First-principles data

* Ba5Nb4O15 [P-3m1]: hybrid DFT (HSE06) net magnetic moment 0.00 μB per formula unit
* Ca2BiFeO6 [C2/m]: r2SCAN+U net magnetic moment 0.00 μB per formula unit
* SmPt2Cu3 [P6/mmm]: DFT (r2SCAN) (remark: 4f moments left out) net magnetic moment 0.00 μB per formula unit
* MnPtNi2 [Pmm2]: DFT (PBE) (remark: another spin order may be lower) net magnetic moment 5.06 μB per formula unit
* PtTeBr [P42/mmc]: r2SCAN+rVV10 net magnetic moment 0.00 μB per formula unit
* ZrVSe2Te2 [P3m1]: HISS (remark: another spin order may be lower) net magnetic moment 1.59 μB per formula unit
* Y2Al [Pnma]: DFT (r2SCAN) net magnetic moment 0.00 μB per formula unit
* Ba4Ag2Mn2O2(AsO3)(AsO4)3 [P1]: r2SCAN+U net magnetic moment 8.00 μB per formula unit